Calculated properties

According to r2SCAN+rVV10, rhombohedral ordered BaTe0.5Se0.375S0.125 (space group R-3m, No. 166) has a hydrostatic pressure coefficient of the energy gap of -53.4 meV/GPa, a theoretical band gap volume deformation potential of 1.96 eV and an inverse volume compressibility of 36.7 GPa. According to r2SCAN, Ti5Ga2Sb (space group I4/mcm) has a Js of 0.16 T and a Fermi-level spin polarization of -9 %. According to r2SCAN+rVV10, P4/mmm Ba2Nb5O9(001) on Fm-3m K2Te(111) has a shortest film–substrate distance of 2.63 angstrom and an interface dipole potential of 1.07 eV. According to r2SCAN, Ca2AlNbO6 (space group P21/c) has a specific heat (300 K) of 0.648 kJ/(kg K). According to HSE06, triclinic CdSn2F6·6H2O (space group P-1, No. 2) has a theoretical energy band gap of 5.31 eV. At the BLYP level, triclinic CdRbSbBr3Cl3 (space group P1, No. 1) (-0.8% axial strain in the [100] direction) shows an energy difference ΔE with respect to the unstrained lattice of 0.182 meV per atom and a stress along the uniaxial loading direction (positive for tension) of -0.116 GPa. At the r2SCAN+rVV10 shifted to the HSE06 gap level, tetragonal Tl5Se2Cl (space group P4/ncc, No. 130) shows a long-wavelength limit of the optical refractive index n∞ of 3.34, an electronic contribution to the dielectric constant of 11.2, a refractive index at a wavelength of 589 nm of 4.26, a static electronic birefringence of 0.025, a birefringence at 589 nm of 0.088 and a direct optical absorption onset E_onset at 1 μm⁻¹ of 1.04 eV. At the r2SCAN level, orthorhombic MoNb (space group Cmmm, No. 65) shows a ρλ product along the least favorable axis of 7.07 ×10⁻¹⁶ Ω m². At the r2SCAN level, tetragonal Ga4Mg (space group I4/mmm, No. 139) shows an ε1 at 633 nm of -5.1 and an imaginary permittivity ε″ at 633 nm of 49. According to HSE06 + spin-orbit coupling, electrons in cubic ScRb3Cl6 (space group Fm-3m, No. 225) has a thermoelectric power (TEP) at 600 K with doping of 1e+18 per cubic centimetre of -783 μV K⁻¹, a thermoelectric power (TEP) at 600 K with doping of 1e+19 per cubic centimetre of -585 μV K⁻¹, a thermoelectric power (TEP) at 600 K with doping of 1e+20 per cubic centimetre of -386 μV K⁻¹ and a thermoelectric power (TEP) at 600 K with doping of 1e+21 per cubic centimetre of -186 μV K⁻¹. At the r2SCAN+rVV10 with HSE06 band edges level, a missing Cd atom (VCd) in cubic ordered Mg0.125Cd0.875Te (space group F-43m, No. 216) (4b position, fractional coordinates 0.5, 0.5, 0.5, optimal growth conditions for forming the defect) (remark: further charges may be stable) shows a charge-state +4 formation energy (EF at the VB maximum) of 2.32 eV, a charge-state +3 formation energy (EF at the VB maximum) of 1.76 eV, a charge-state +2 formation energy (EF at the VB maximum) of 1.57 eV, a charge-state +1 formation energy (EF at the VB maximum) of 2.63 eV, a charge-state 0 formation energy (EF at the VB maximum) of 2.04 eV and a charge-state -1 formation energy (EF at the VB maximum) of 2.24 eV. According to r2SCAN+U, monoclinic Pu2BaRb3O9 (space group Cm, No. 8) has a Rb 4p orbital occupancy per atom of 5.9, a mean energy of the filled rubidium 4p states measured from the valence band edge of -9.84 eV, a Ba 5p orbital occupancy per atom of 5.9, a mean energy of the filled barium 5p states measured from the valence band edge of -10.85 eV, a Pu 6d orbital occupancy per atom of 1.7 and a mean energy of the filled plutonium 6d states measured from the valence band edge of -3.60 eV. According to HSE06, Na2Sr2US6 (space group C2/m) has a theoretical energy band gap of 2.34 eV. At the r2SCAN+rVV10 level, orthorhombic HgSmCsTe3 (space group Cmcm, No. 63) shows a me* (DOS) of 0.31 m_e, an effective density of states at the conduction band edge at 300 K of 4.4e+18 per cm³, a splitting between the lowest and second-lowest conduction bands of 0.43 eV, a valence-band hole effective mass of 0.44 m_e, a mh* (DOS) of 0.66 m_e and a valence-band effective DOS at 300 K of 1.3e+19 per cm³. According to HSE06, orthorhombic Fe4Hf3Ge2Si2 (space group Immm, No. 71) has a theoretical energy band gap of 0.00 eV. At the r2SCAN level, orthorhombic Ga2Ca3As4 (space group Pnnm, No. 58) shows an E above hull of 0.0 meV per atom, a crystal binding energy relative to isolated atoms of 3.64 eV/atom and a crystal density of 4.31 g/cm3. According to PBEsol, Mg2AgAlS4 (space group I-42m) has an elastic Debye temperature θD of 306.9 K. According to HSE06, AcInO3 (space group Pnma) has a theoretical energy band gap of 3.96 eV. According to HSE06 + spin-orbit coupling, tetragonal ReTi2B2 (space group P4/mbm, No. 127) has a σ/τ at zero doping and T = 300 K of 350 ×10¹⁸ per Ω m s, a σ/τ at zero doping and T = 600 K of 350 ×10¹⁸ per Ω m s and a σ/τ at zero doping and T = 900 K of 360 ×10¹⁸ per Ω m s. At the r2SCAN+DMFT at 600 K with a fixed double counting level, cubic Pd7Li (space group Fm-3m, No. 225) shows a sensitivity of the electrical resistivity to a factor-of-ten decrease in the assumed scattering rate of 83 %. According to r2SCAN, monoclinic ordered Ba0.2Sr0.8O(31-2) surface (space group C2/m, No. 12) (BaSr4O5 termination above BaSr4O5, from the bulk band edges) has a surface electron affinity χ of 0.42 eV. At the HSE06 + spin-orbit coupling level, holes in monoclinic ZrSrSi2O7 (space group P21/c, No. 14) (remark: The holes are so heavy that they may hop rather than move in bands, which the calculation assumes) shows a maximum PF/τ at 300 K of 5.1 ×10¹⁰ W/(m K² s), a maximum PF/τ at 600 K of 5.8 ×10¹⁰ W/(m K² s) and a maximum PF/τ at 900 K of 6.3 ×10¹⁰ W/(m K² s). At the r2SCAN + spin-orbit coupling level, holes in LaSc(BO3)2 (space group R-3) shows a thermoelectric power (TEP) at 300 K with doping of 1e+18 per cubic centimetre of 724 μV K⁻¹, a thermoelectric power (TEP) at 300 K with doping of 1e+19 per cubic centimetre of 526 μV K⁻¹, a thermoelectric power (TEP) at 300 K with doping of 1e+20 per cubic centimetre of 331 μV K⁻¹ and a thermoelectric power (TEP) at 300 K with doping of 1e+21 per cubic centimetre of 158 μV K⁻¹. At the r2SCAN level, orthorhombic Zr3O3N2 (space group Cmc21, No. 36) (for T = 600 K) shows a median mean free path of heat-carrying phonons of 25 nm, a median group velocity of heat-carrying phonons of 3.5 km s⁻¹ and a τ_median of heat-conducting phonons of 6.2 ps. According to HSE06, Ca2In (space group I4/mmm) (remark: doubtful: it includes the strain energy of another functional's geometry) has a formation energy of -0.34 eV/atom. According to r2SCAN, cubic Pd2La2O7 (space group Fd-3m, No. 227) (for T = 600 K) has a median mean free path of heat-carrying phonons of 31 nm, a median group velocity of heat-carrying phonons of 2.9 km s⁻¹ and a τ_median of heat-conducting phonons of 7.2 ps. According to r2SCAN+U, monoclinic FeLaGe2O7 (space group P21/c, No. 14) has a me* (DOS) of 26 m_e, an effective density of states at the conduction band edge at 300 K of 3.3e+21 per cm³, an E(next same-spin CB) − E(lowest CB) of 0.00 eV, a valence-band hole effective mass of 17 m_e, a mh* (DOS) of 15 m_e and a valence-band effective DOS at 300 K of 1.5e+21 per cm³. At the r2SCAN level, orthorhombic Ir5YSi2 (space group Immm, No. 71) shows a density of states at the Fermi energy of 0.70 per eV per atom. At the r2SCANh level, trigonal Ti12Bi10O39 (space group P3, No. 143) shows a theoretical energy band gap of 1.90 eV. At the r2SCAN+U shifted to the HSE06 gap level, monoclinic WTiO4 (space group P2/m, No. 10) shows an index of refraction at 37° to the a-axis for a wavelength of 589 nm of 2.54, a 589 nm refractive index for polarization 36° off the c-axis of 2.51 and a refractive index at 589 nm for light polarized at 12° to b of 2.77. At the r2SCAN level, triclinic ZrHf2InRb3CsSbO12 (space group P1, No. 1) shows an atomic volume of 17.3 A^3/atom. At the r2SCAN level, a dilute Cu solute in orthorhombic Nb3B3C (space group Cmcm, No. 63) (remark: it replaces B) shows a dissolution enthalpy under solute-saturated conditions of 1.45 eV and a ΔV of 8.2 Å³ per solute atom.